r²SCAN gives rhombohedral La1 Nb6 Sn5 (space group R$\bar{3}$m, rhombohedral) a shear modulus of 69.9 GPa, a Young's modulus of 178 GPa, a Poisson ratio of 0.27, a density of 8.33 g/cm³ and a hydrostatic bulk modulus of 130 GPa. PET-OMAD-S (machine-learned potential) gives rhombohedral Ga1 H6 Y1 (space group R$\bar{3}$m, rhombohedral) (remark: without LO-TO splitting) a highest zone-center phonon frequency of 1543 cm-1. r2SCAN+rVV10 predicts that amorphous 60In$_2$O$_3$–40ZnO (mol%) (remark: a learned potential made the glass) has a harmonic heat capacity (100 K) of 0.178 J/(g K), a harmonic heat capacity (150 K) of 0.255 J/(g K), a harmonic heat capacity (200 K) of 0.312 J/(g K), a harmonic heat capacity (250 K) of 0.353 J/(g K), a harmonic heat capacity (300 K) of 0.382 J/(g K) and a harmonic heat capacity (400 K) of 0.417 J/(g K). r²SCAN gives Ni5GaB (space group P4/mmm) a resistivity times mean free path along worst axis of 11.2 ×10⁻¹⁶ Ω m² and a spin polarisation of current of 8 %. r2SCAN+rVV10 predicts that γ-copper iodide has an electrons per atom (filled shells, Cu 3d) of 9.9, a band centre from the valence band top (filled shells, Cu 3d) of -1.86 eV, an electrons per atom (filled shells, I 5p) of 5.4 and a band centre from the valence band top (filled shells, I 5p) of -4.14 eV. r2SCAN+rVV10 predicts that NiGe(011) on top of MgB$_9$N(10$\bar{1}$1) has a shortest distance across of 2.00 Å. r²SCAN gives tetragonal Ge1 Nb1 Sc1 (space group P4/nmm, tetragonal) a magnetisation of 0.13 T and a spin polarisation at Fermi level of 26 %. r2SCAN+rVV10 shifted to the HSE06 gap gives orthorhombic Cs1 Hf1 Na1 S3 (space group Cmcm, orthorhombic) an onset of direct absorption at 1 per μm of 3.28 eV, a calculated onset above band gap of 0.35 eV, an onset of direct absorption at 10 per μm of 3.39 eV, a direct absorption at 589 nm of 0.00 per μm and an efficiency of an ideal solar cell 0.5 μm thick by direct absorption of 2.8 %. r2SCAN+rVV10 with HSE06 band edges gives a hydrogen interstitial defect (H$_\text{i}$) in rhombohedral Br1 Cl3 Mg2 (space group R$\bar{3}$m, rhombohedral) a zero phonon line (hole capture at charge 0) of 3.69 eV and a relaxation energy (hole capture at charge 0) of 2.97 eV. TASK gives cubic Cd1 S4 Zn3 (space group P$\bar{4}$3m, cubic) a calculated excess of the least direct gap over the band gap in TASK of 0.00 eV. r2SCAN with HSE06 band edges gives the oxygen vacancy (V$_\text{O}$) in triclinic Hf3 O12 Sn1 Sr4 (space group P$\bar{1}$, triclinic) (2i site at (0.43, 0.51, 0.75)) (remark: further charges may be stable) a zero phonon line (hole capture at charge 0) of 2.98 eV, a relaxation energy (hole capture at charge 0) of 1.21 eV, a mean phonon energy (hole capture at charge 0) of 51 meV, a lower bound on the Huang Rhys factor (hole capture at charge 0) of 23.6, a classical barrier to nonradiative capture (hole capture at charge 0) of 0.64 eV and an emission peak if radiative (hole capture at charge 0) of 1.77 eV. HSE06 gives monoclinic Bi1 Se6 Sn5(010) (space group C2/m, monoclinic) (12.4 Å thin film) (remark: doubtful: it includes the strain energy of another functional's geometry) a surface energy of 0.2 J/m2.